Computed values

Crystal & Symmetry & System & Theory & Remark & Result \\
\hline
Tl4SiC4 & P63mc & - & r²SCAN & - & bulk modulus 80 GPa \\
Mg2ScTaO6 & R3 & - & r²SCAN & - & magnitude of e²qQ/h at the Ta site 647 MHz; frequency of the uppermost Ta NQR line 139 MHz \\
MgSiP2 (magnesium silicon phosphide) & Pna21 & O-for-P substitution, position 4a, x/a = 0.05, y/b = 0.61, z/c = 0.36 & r2SCAN with HSE06 band edges & - & E(+/0) - E_VBM 1.14 eV; E_CBM - E(+/0) 1.40 eV; E(0/−) - E_VBM 1.45 eV; E_CBM - E(0/−) 1.09 eV \\
Han purple (BaCuSi2O6) & I4/mmm & - & r²SCAN & - & bulk modulus 86 GPa \\
RuxSc1−xAl (x = 0.5) & Pm-3m & random mixed crystal & r²SCAN & The cell didn't keep the structure that is given, since its atoms moved up to 1.5 Å from their sites and it was strained by 7%, so its values are those of a distorted form & heat of formation -0.56 eV atom⁻¹ \\
MgMnP & P4/nmm & - & r²SCAN & - & L* (CIELAB colour) 70; a* (CIELAB colour) 1; b* 4; chroma in the CIE L*a*b* colour space 5 \\
orthorhombic lanthanum gallate & Pnma & valence-band holes & HSE06 with spin–orbit coupling & - & S (600 K, doping 1e+18 cm⁻³) 843 μV/K; S (600 K, doping 1e+19 cm⁻³) 645 μV/K; S (600 K, doping 1e+20 cm⁻³) 446 μV/K; S (600 K, doping 1e+21 cm⁻³) 249 μV/K \\
Ba2PdF6 & I4/mmm & - & PBEsol+DMFT & - & maximum PM-phase persistent d-shell moment 1.819 Bohr magnetons; maximum equal-time d-shell moment 1.865 Bohr magnetons \\
La2YTaO7 & Cmcm & - & r²SCAN & - & heat of formation -3.60 eV atom⁻¹ \\
monoclinic gallium(III) oxide & - & Li–F complex (Li_Ga–F_O) & HSE & - & total magnetization for charge state q = +1 2 Bohr magnetons; total magnetization for charge state q = 0 1 Bohr magnetons; total magnetization for charge state q = -1 0 Bohr magnetons \\
V2CrZn & P4/mmm & - & r²SCAN & - & V 3d orbital occupancy per atom 4.0; mean energy of the filled vanadium 3d states measured from the Fermi level -1.73 eV; Cr 3d orbital occupancy per atom 5.3; mean energy of the filled chromium 3d states measured from the Fermi level -1.85 eV; Zn 3d orbital occupancy per atom 9.9; mean energy of the filled zinc 3d states measured from the Fermi level -7.24 eV \\
B3P2Sb & P3m1 & -0.5% biaxial strain in the (0001) plane & TASK & - & calculated bandgap energy 0.42 eV \\
Mg3Co3(AsO4)4 & P21/c & - & r2SCAN+U & - & minimum arsenic–oxygen bond distance d_min 1.65 Å; minimum magnesium–oxygen bond distance d_min 1.95 Å; minimum cobalt–oxygen bond distance d_min 1.98 Å \\
ZrPdZnAl & F-43m & - & r²SCAN & - & bulk modulus 139 GPa \\
CH10AlFN2O6P2 & Cmcm & O on the F site & r2SCAN+rVV10 with HSE06 band edges & further charges may be stable & E(0/−) - E_VBM 2.69 eV; E_CBM - E(0/−) 4.64 eV \\
Be11NiSe12 & Fdd2 & - & r2SCANh & - & largest site-resolved magnetic moment 1.49 Bohr magnetons; volume magnetization μ_0M 0.00 T; energy change from FM to the most stable non-FM ordering -2 meV per magnetic atom \\
wurtzite aluminum nitride & - & Zr–Ge complex (Zr_Al–Ge_Al) & r²SCAN & - & E(2+/0) - E_VBM 3.30 eV; E(0/−) - E_VBM 3.89 eV \\
CuInSSe & Cc & - & r²SCAN & doubtful: the gap is so narrow that the bands may be inverted & CBM effective mass 0.06 m₀ \\
B20 chromium monosilicide & - & - & r²SCAN & - & average vibrational frequency of the chromium atoms 256 cm⁻¹; average vibrational frequency of the silicon atoms 299 cm⁻¹ \\
Pt(111)/C40-structured TaSi2(11−21) & - & - & r2SCAN+rVV10 & - & interlayer distance at the interface 1.72 Å \\
InSe(0001) (P63/mmc)/Ag2O3(110) (Fdd2) stack & - & - & r2SCAN+rVV10 & - & work of interfacial separation 1.01 J/m^2; shortest nearest-neighbor distance across the interface 1.72 Å; interface dipole Δ -1.44 eV \\
HfZrB4 & P6/mmm & - & r²SCAN & - & ρ 8.58 g/cm3; energy relative to competing phases -1 meV/atom; cohesive energy 7.21 eV atom⁻¹; N(E_F) 0.09 per eV per atom \\
takedaite (tricalcium diborate) & - & F-for-O substitution, Δμ at the growth limit of lowest defect ΔH_f & r2SCAN with HSE06 band edges & further charges may be stable & E_f(q = +1, E_F = E_VBM) -2.43 eV; E_f(q = 0, E_F = E_VBM) 2.51 eV; E_f(q = -1, E_F = E_VBM) 6.54 eV \\
Na2BaHfF8 & P2/m & - & HSE & - & calculated direct band gap 7.20 eV; calculated SOC-corrected band gap 7.20 eV; calculated min. direct gap (incl. SOC) 7.20 eV \\
LaGdOs2P2O2 & P4mm & - & r²SCAN & - & magnetization M 0.00 μB per atom \\
MnFeV4O12 & C2 & - & HSE & - & largest unsigned sphere-projected magnetic moment among manganese sites 4.13 Bohr magnetons; largest unsigned sphere-projected magnetic moment among iron sites 3.45 Bohr magnetons \\
La2CrIr3As4 & P-4m2 & - & r²SCAN & - & plasma energy 2.89 eV; rms electron group velocity at E_F 3.77 ×10⁵ m/s; λ × ρ_0 25.1 ×10⁻¹⁶ Ω m²; smallest intraband plasma frequency 1.14 eV; largest intraband plasma frequency 3.44 eV; ρλ product along the best axis 18.0 ×10⁻¹⁶ Ω m² \\
YbPtIn4 & Cmcm & - & r²SCAN & - & 44 component of the elastic stiffness tensor in Voigt notation 28.1 GPa; 55 component of the elastic stiffness tensor in Voigt notation 45.7 GPa; 66 component of the elastic stiffness tensor in Voigt notation 24.1 GPa \\
SrNiAuZn2 & Cmcm & - & AM05 & - & heat of formation -0.29 eV atom⁻¹ \\
AgCoPtO4 & Imma & - & HSE & - & calculated direct band gap 2.57 eV; calculated SOC-corrected band gap 2.42 eV \\
AgAl4InSe8 & P-42m & - & r²SCAN & - & single-crystal elastic constant C33 44.49 GPa; single-crystal elastic constant C44 17.20 GPa; E_mix (ref. AgIn5Se8 and AgAl5Se8, both P-42m) 1.934 meV/atom; Poisson's ratio from the Hill-averaged bulk and shear moduli 0.294; speed of sound (longitudinal, polycrystalline) 3.748 km s⁻¹; polycrystalline shear wave velocity 2.024 km s⁻¹ \\
NaIn2WF8 & C2/m & - & HSE & - & largest unsigned sphere-projected magnetic moment among tungsten sites 0.92 Bohr magnetons \\